First-principles data

## Zn5Au4Mn in P4/mmm, No. 123
DFT-r2SCAN results
electric field gradient Vzz at Mn: -0.69 ×10²¹ V/m²
electric field gradient asymmetry η at the manganese nucleus: 0.00
magnitude of e²qQ/h at the Mn site: 5.54 MHz
Mn NQR frequency ν_NQR (highest line): 1.66 MHz

## C14H8F6N2 in P21/c
r2SCAN+rVV10 results
shortest C–H distance: 1.08 Å
distance between nearest nitrogen atoms: 1.26 Å
shortest C–F distance: 1.35 Å
distance between nearest carbon atoms: 1.38 Å

## Rb2PbZrSe4 in P2/m
r2SCAN+rVV10 results
electron DOS effective mass: 1.4 mₑ
effective density of states in the conduction band at 300 K: 4.1e+19 per cm³
gap to the next-higher conduction band: 1.03 eV
effective mass of a hole (m*h): 0.42 mₑ
valence-band density-of-states effective mass: 0.56 mₑ
300 K effective density of valence-band states NV: 1.1e+19 per cm³

## ordered Mg0.5Hg0.25Zn0.25Se in I-42m, No. 121, Li_Mg defect, under the most favorable growth conditions for the defect
r2SCAN+rVV10 with HSE06 band edges results
formation energy with the Fermi level at midgap: 0.35 eV

## cubic Y2O3 in Ia-3, F on O's site next to Hf on Y's site
DFT-HSE06 results
transition level ε(+2/0) measured from the VBM: 4.65 eV
transition level ε(+2/0) measured down from the CBM: 1.01 eV
transition level ε(0/−1) measured from the VBM: 5.37 eV
transition level ε(0/−1) measured down from the CBM: 0.29 eV
transition level ε(−1/−2) measured from the VBM: 5.56 eV
transition level ε(−1/−2) measured down from the CBM: 0.10 eV

## Tb2S3 (terbium(III) sulfide) in Pnma, No. 62, 600 K
DFT-r2SCAN results
lattice contribution to the thermal conductivity along a within one grain of size 100 nm: 1.3 W/(m·K)
intragrain lattice thermal conductivity along b for a grain size of 100 nm: 1.9 W/(m·K)
intragrain lattice thermal conductivity along c for a grain size of 100 nm: 1.2 W/(m·K)

## MnYBaS4 in P-1, No. 2
DFT-r2SCAN results
shortest Mn–S distance: 2.23 Å
shortest Y–S distance: 2.74 Å
shortest Ba–S distance: 3.05 Å

## half-Heusler NbRuSb in F-43m, Nb vacancy
r2SCAN with HSE06 band edges results
0–0 transition energy for hole capture starting from charge state -2: 0.70 eV
lattice relaxation energy for hole capture by the -2 charge state: 0.19 eV
average vibrational quantum for hole capture by a center of charge -2: 18 meV
lower bound on the Huang–Rhys factor S for hole capture in charge state -2: 10.9
classical barrier ΔEb for non-radiative hole capture in the -2 charge state: 0.34 eV
emission maximum assuming radiative hole capture by a center of charge -2: 0.51 eV

## GaZn2Sc6 in Immm, No. 71
DFT-r2SCAN results
L*: 78
CIE a*: 0.00
b* value: 5
CIELAB chroma: 5

## monoclinic Cu2GeS3(010) covered by cubic HfW2(110)
r2SCAN+rVV10 results
remark: this method failed a lab check: work of separation
interface separation energy: 3.55 J m⁻²

## C13H9BF2N2O in Cc, No. 9
r2SCAN+rVV10 results
avg. Bader vol. (C): 10.5 Å^3
avg. Bader vol. (H): 6.0 Å^3
avg. Bader vol. (B): 1.2 Å^3
avg. Bader vol. (O): 15.6 Å^3
avg. Bader vol. (N): 11.7 Å^3
avg. Bader vol. (F): 16.5 Å^3

## amorphous silicon strontium zirconium aluminum oxide (Si0.57Sr0.22Zr0.15Al0.06O1.75)
r2SCAN+rVV10 results
remark: a learned potential made the glass
density ρ: 3.335 g/cc
Young's modulus: 66.028 GPa
cation coordination number (mean): 4.876
avg. bond length: 2.018 Å
energy of formation ΔEf: -3.186 eV atom⁻¹

## CaTl3Rb3Br8 in R-3m, No. 166
r2SCAN+rVV10 results
electron DOS effective mass: 0.63 mₑ
effective density of states in the conduction band at 300 K: 1.3e+19 per cm³
gap to the next-higher conduction band: 0.32 eV
effective mass of a hole (m*h): 1.8 mₑ
valence-band density-of-states effective mass: 4.7 mₑ
300 K effective density of valence-band states NV: 2.5e+20 per cm³

## InCu2Eu2 in Immm, No. 71
PET-OMat-S (machine-learned potential) results
softest optical mode frequency at q = 0 (negative if unstable): 77.47 cm⁻¹

## ordered W0.25Mo0.75 in R-3m, No. 166
DFT-r2SCAN results
rms vibrational amplitude of tungsten along a single axis at T = 298 K: 0.049 Å
rms vibrational amplitude of molybdenum along a single axis at T = 298 K: 0.051 Å

## Au4Ag2La3 in C2/m, No. 12
DFT-r2SCAN results
reflectivity (450 nm): 46 %
reflectivity (550 nm): 52 %
reflectivity (633 nm): 64 %
reflectivity (650 nm): 67 %